Within r²SCAN, LaPdAu11 (space group C2/m) is found to have an elastic constant C44 of 37.2 GPa, an elastic constant C55 of 30.1 GPa, an elastic constant C66 of 24.4 GPa, an elastic constant C15 of -1.5 GPa, an elastic constant C25 of -4.7 GPa and an elastic constant C35 of -1.7 GPa.

Cs₂WBr₂Cl₄ (space group No. 139) was studied in r²SCAN+U+rVV10 shifted to the HSE06 gap, where its computed excess of the optical onset over the energy gap equals 1.79 eV, its direct absorption edge (α = 10 μm⁻¹) equals 3.25 eV, its α_dir(589 nm) equals 0.00 per μm and its theoretical maximum power conversion efficiency of a 0.5 μm thick solar cell from direct absorption equals 2.4 %.

cubic AlP (110) grown on tetragonal ZnF₂ (110) was studied in r²SCAN+rVV10 with HSE06 band edges, where its valence band lineup (AlP measured from ZnF₂) equals 3.75 eV and its conduction band lineup (AlP measured from ZnF₂) equals -0.14 eV.

Within r²SCAN, Sr₂MgRh₄P₃ (space group No. 115) is found to have a cell volume per atom of 17.3 Å³ per atom.

Within r²SCAN+DMFT at 600 K with a fixed double counting, ordered NiCoSe₀.₅S₃.₅ (space group No. 1) (double counting: fixed, bands: r2scan, kelvin: 600) is found to have a smaller of the magnetic-ion shares of the valence and conduction band edge states in DMFT, taken as 0 when no gap exists or a wide band sets it of 0.00 %.

A Fe-on-Mg substitution (FeMg) in olivine-type Mg₂GeS₄ (on the 4a site, fractional coordinates 0, 0, 0) was studied in r²SCAN with HSE06 band edges, where its ZPL energy for electron capture by the +1 charge state equals 2.31 eV, its Franck–Condon shift for electron capture at charge +1 equals 0.30 eV, its average phonon energy ⟨ħω⟩ for electron trapping at a defect of charge +1 equals 39 meV, its lower bound to the Huang-Rhys S factor for electron capture at a centre in charge state +1 equals 7.5, its configuration-coordinate crossing-point barrier for electron capture by the +1 charge state equals 3.41 eV and its luminescence band maximum for radiative capture of an electron by the defect with charge +1 equals 2.01 eV.

Within PBEsol, ScCoBN (space group No. 129) is found to have a B0 of 228 GPa.

rubidium germanium iodide (space group No. 19) was studied in r²SCAN+rVV10 (remark: without LO-TO splitting), where its ω_max(Γ) equals 170 cm⁻¹.